tetragonal BeZnGe₂As₄ in No. 82 by r2SCAN meta-GGA => volume of the unit cell (16 atoms) 338.1 Å³, volume per atom 21.13 Å³
MgZr6I12 in R-3 by r2SCAN+D3 => unit cell volume (hexagonal axes) 1880 Å³, number of formula units Z 3, volume per atom 32.99 Å³
monoclinic Zr₆Mn₇ in No. 12 by r2SCAN meta-GGA => volume of the conventional unit cell 467.5 Å³, number of formula units Z 2, volume per atom 17.98 Å³
tetragonal NiMnSb in No. 119 by SevenNet-0 (machine-learned potential) (remark: not the ground state) => unit-cell volume (6 atoms) 103.9 Å³, volume per atom 17.31 Å³
tetragonal Y₂HfInN in No. 123 by r2SCAN+rVV10 => volume of the unit cell 102.5 Å³, number of atoms in the cell 5
Hf3Rh2CuGaAl2 in Amm2 by r2SCAN meta-GGA => unit cell volume 296.5 Å³, number of atoms in the cell 18, volume per atom 16.47 Å³
MoPtNi2 in Pmm2 by GGA-PBEsol => unit-cell volume (Z = 1) 51.09 Å³
Ti3MoCo2 in P4/mmm by GGA-PBEsol => volume of the conventional unit cell 81.30 Å³, number of formula units Z 1
SnSi3C2Ge2 in P3m1 by GGA-PBEsol => volume of the conventional unit cell 134.4 Å³, number of formula units Z 1, volume per atom 16.79 Å³
monoclinic Ca₂Cu₂Cr₂TeS₅ in No. 6 by HSEsol => unit cell volume 226.0 Å³, number of atoms in the cell 12
trigonal Hf₂Sn₃S₄Se₆ in No. 156 by rev-vdW-DF2 => unit cell volume 368.1 Å³, number of atoms in the cell 15
tetragonal Zr₂AgAl in No. 123 by MS-B86bl => cell volume (4 atoms) 77.63 Å³